WCr2PtC (space group P4/mmm) / PBEsol / conventional cell volume (Z = 1) 60.37 Å³
Ga5Rh3Y2 (space group Ibam, no. 72) / r2SCAN / unit-cell volume 705.2 Å³ / number of atoms in the cell 40
hafnium(IV) sulfide (space group Fm-3m, no. 225) / PBE / unit cell volume 242.1 Å³ / number of atoms in the cell 12 / volume per atom 20.17 Å³
Ca4N2HI (space group R-3m, no. 166) / PBEsol / conventional cell volume (hexagonal axes, 24 atoms) 449.9 Å³
wurtzite magnesium telluride (space group P6_3mc, no. 186) / PBE / volume of the conventional unit cell (Z = 2) 137.9 Å³
Zn3PdRh2 (space group P4/mmm, no. 123) / BEEF-vdW / unit cell volume 85.62 Å³ / number of atoms in the cell 6
B5PAs2Sb2 (space group Imm2, no. 44) / r2SCAN / volume of the unit cell (20 atoms) 299.2 Å³ / volume per atom 14.96 Å³
YGeS (space group P4/nmm) / PET-MAD-S 1.6 (machine-learned potential) / volume of the unit cell 125.6 Å³ / number of formula units Z 2